First-principles data

At the Boltzmann transport in two models of scattering (r2SCAN's bands fitted to HSE06's, with spin-orbit coupling) level, the K-Pd compound K2Pd (space group I4/mmm, #139) shows a two-signed Seebeck coefficient S (T = 600 K) of 13 μV K⁻¹.

At the Boltzmann transport in two models of scattering (r2SCAN's bands fitted to HSE06's, with spin-orbit coupling) level, Sb2TeSe2 (space group R3m, #160) (temperature: 600, bands: hse06, doping: 19) shows a two-signed Seebeck coefficient S (T = 600 K) of 0.0 μV K⁻¹.